Q: What does r2SCAN give for perovskite RuCaO$_3$?
A: The dω_max/dP is 6.2 cm-1/GPa, the Grueneisen coefficient of the highest-lying vibrational mode is 1.93, the minimum mode Grüneisen parameter for frequencies at or above 50 cm-1 is 0.28 and the bulk modulus B is 193 GPa.

Task: estimate the r²SCAN with spin–orbit coupling result for BaAu2GeSeS3 (P1) (remark: The undoped crystal's own electrons and holes change the coefficient by 10 μV/K or more up to 10¹⁸ per cm³ at 900 K, and the second set's often at heavier doping and lower temperature too. Those values hang on the gap, and on giving electrons and holes the same relaxation time. r2SCAN usually makes a gap too narrow. HSE06 gives these bands a gap of 1.44 eV).
Answer: thermopower of the undoped material at 600 K assuming DOS-proportional scattering -364 μV K⁻¹ and thermopower of the undoped material at 900 K assuming DOS-proportional scattering -168 μV K⁻¹